1. Ba$_2$BiSb$_2$ [Immm]: r2SCAN+rVV10 surface energy of the most stable facet and termination 0.46 J/m², electron work function for the energetically most favorable surface orientation and termination 3.22 eV
2. Zr$_5$O$_4$ [I4/m]: r2SCAN surface energy of the most stable facet and termination 1.07 J/m², electron work function for the energetically most favorable surface orientation and termination 2.97 eV